Calculations on Al5CoRh4 (P4/mmm) with SevenNet-0 (machine-learned potential) yield an enthalpy of formation of -1.01 eV/atom.

Calculations on CoGdH6 (R-3m) with r2SCAN yield an enthalpy of formation of -0.40 eV/atom.

Calculations on ordered BaIn0.5Ga1.5Ge2 (P-4m2) with r2SCAN yield an enthalpy of formation of -0.39 eV/atom.

With r2SCAN, we obtain for Ge3Ni4TiY2 (P-4m2) an enthalpy of formation of -0.69 eV/atom.